compound	space group	system	method	remark	result
Al1 Ba2 In1 O5	Imma	-	r2SCAN	-	elastic constant (C11) 231 GPa; elastic constant (C12) 59.2 GPa; elastic constant (C13) 75.5 GPa; elastic constant (C22) 157 GPa; elastic constant (C23) 85.0 GPa; elastic constant (C33) 216 GPa
Li4 P4 Ra3	Immm	-	r2SCAN	-	mean electron mass 0.51 electron masses
Na2UPu2Se6	C2/m	-	r²SCAN+rVV10	-	effective density of valence states at 300 K 9.9e+19 per cm³; distance to the next valence band of its spin 0.30 eV; distance to the valence top of the other spin 1.52 eV
Ni3 Pt2	P-1	(101) slab	r2SCAN	-	work function 4.72 eV
amorphous aluminum boron silicon oxynitride (Al₀.₅₂B₀.₃₉Si₀.₀₉O₀.₇₂₅N₀.₅₄₇)	-	-	r²SCAN+rVV10	a learned potential made the glass	density 2.756 g/cm³; Young's modulus 143.485 GPa; mean coordination of the cations 3.826; mean bond length 1.710 Å; formation energy -2.081 eV/atom
Dy2 Ge5 Ru3	Ibam	-	r2SCAN	-	electrons per atom (filled shells, Dy 5d) 2.1; band centre from the Fermi level (filled shells, Dy 5d) -2.95 eV; electrons per atom (filled shells, Ru 4d) 7.5; band centre from the Fermi level (filled shells, Ru 4d) -2.61 eV; electrons per atom (filled shells, Ge 4s) 1.3; band centre from the Fermi level (filled shells, Ge 4s) -9.26 eV
In3 Ir1 La1 Mg1	Pmma	-	r2SCAN	-	resistivity times mean free path along worst axis 22.9 ×10⁻¹⁶ Ω m²
C2 Ta1 Ti1	P4/mmm	-	r2SCAN	-	mean Bader charge (Ti) 1.77 e; mean Bader charge (Ta) 2.07 e; mean Bader charge (C) -1.92 e
Hf1 N1 O2 Y1	I2₁2₁2₁	at 10 GPa	TASK	-	mean electron mass 0.58 electron masses
Ta₂B/β-Ga₂O₃(100)	-	-	r²SCAN with HSE06 band edges	this method failed its lab check	electron barrier 0.36 eV; hole barrier 3.83 eV
beta-TeO₃	-	Pd_Te, 1 in 8	LDA	-	net spin moment of the cell 2 μB; largest spin moment on one atom 0.312 μB
Cu3 In2 Sc2	R-3m	-	r2SCAN	-	density of states within about 0.2 eV of the Fermi level 0.615 states/eV per atom